Simulation summary

formula	space group	theory	long-wavelength limit of the optical refractive index n∞	electronic dielectric constant	refractive index at 589 nm	optical anisotropy Δn in the long-wavelength limit	optical birefringence at 589 nm	Vd
tetragonal SmNdO2Cl2	P4mm	r2SCAN shifted to the HSE06 gap	1.99	3.94	2.02	0.040	0.042	43